Calculated properties

crystal  symmetry  case  method  remark  E$_{surf}$ [J/m2]
ordered Fe$_3$Ge$_{0.5}$Si$_{0.5}$  P4/mmm  (001) facet, terminated by a half-occupied layer of FeGe over 2 Fe  DFT (r2SCAN)  -  2.17
Ti2TlC  P63/mmc  (10-10) surface, ending in Tl (out of Ti2Tl) over 2 Ti (out of Ti2Tl) and 2 C  DFT (r2SCAN)  -  1.80
LiPd$_2$Sn intermetallic  Fm$\bar{3}$m  (331) facet  DFT (r2SCAN)  -  1.01
Sr2InNbO6  P21/c  (010) surface, ending in O over O and Sr  DFT (r2SCAN)  -  1.29
Sn$_2$Te$_5$ (tin telluride)  C2/m  (40$\bar{1}$) facet  r²SCAN+rVV10  -  0.30
ScFe$_6$Ga$_6$ intermetallic  Immm  (011) facet  DFT (r2SCAN)  -  1.90
PbY$_2$Te$_4$ (lead yttrium telluride)  P2/m  (001) facet, a different cut  r²SCAN+rVV10  may be polar  0.69
MgTiIrAl intermetallic  F$\bar{4}$3m  (110) facet, terminated by MgTiIrAl over MgTiIrAl  DFT (r2SCAN)  -  1.93
Y5PtZn4  P4/mmm  (110) surface, 7.5 Å film  PET-OMAD-S (machine-learned potential)  -  1.05
WAlO$_4$ (tungsten aluminum oxide)  Cmmm  (010) facet, 10.0 Å thin film  DFT (r2SCAN)  -  1.01
BiSe$_4$Te  P2/m  (20$\bar{1}$) facet  r²SCAN+rVV10  -  0.24
MnP-type IrSi  Pnma  (110) surface, 5.6 Å film  DFT (r2SCAN)  -  2.27
ZrPt$_5$Al intermetallic  P4/mmm  (001) facet  DFT (r2SCAN)  -  1.97
Fe$_2$Ge$_3$O$_8$  C2/m  (100) facet  DFT (r2SCAN)  -  0.57
Ir3Si4  Pnma  (011) surface, ending in Si over Si  DFT (r2SCAN)  -  1.57
Zr$_2$TcAl$_3$ intermetallic  P6$_3$/mmc  (21$\bar{3}$0) facet  DFT (r2SCAN)  -  1.91
N$_{16}$Si$_{11}$Ti  Pm  (30$\bar{2}$) facet  DFT (r2SCAN)  may be polar  2.33
TiBi intermetallic  P6$_3$/mmc  (0001) facet, terminated by a half-occupied layer of Bi over Ti  DFT (r2SCAN)  -  1.32
Mo$_2$IrCo intermetallic  P4/mmm  (110) facet, 7.6 Å thin film  HISS  doubtful: it includes the strain energy of another functional's geometry  3.57
Pd$_6$Zn$_2$B (palladium zinc boride)  Fm$\bar{3}$m  (111) facet, 18.3 Å thin film  PET-MAD-S 1.6 (machine-learned potential)  -  1.40
ThFeCo$_4$ intermetallic  P$\bar{6}$m2  (11$\bar{2}$0) facet  DFT (r2SCAN)  -  1.86
RuAl$_2$ intermetallic  I4/mmm  (101) facet, 14.6 Å thin film  SCAN  doubtful: it includes the strain energy of another functional's geometry  2.61
MgGdAg intermetallic  P$\bar{6}$2m  (10$\bar{1}$0) facet, 6.6 Å thin film  PBEsol+SOC  not the ground state; doubtful: the cell's symmetry or starting geometry may have kept it from a lower structure  1.51
SrAlSnH (strontium aluminum tin hydride)  P3m1  (0001) facet  r²SCAN+rVV10  may be polar  0.96